Simulation summary

Task: estimate the OFR2 result for PdRhIn$_2$ (#225).
Answer: unit cell volume 267.7 Å³ and number of atoms in the cell 16

Task: estimate the r2SCAN result for Mg$_4$MnTaN$_6$ (#12).
Answer: volume of the conventional unit cell 477.1 Å³, number of formula units Z 4 and volume per atom 9.940 Å³

Q: What does PBEsol give for Mg$_5$Y (#123)?
A: The unit cell volume (6 atoms) is 142.3 Å³ and the volume per atom is 23.71 Å³.

Q: What does PBEsol give for CdTiO3 (Pnma)?
A: The volume of the conventional unit cell is 218.8 Å³ and the number of formula units Z is 4.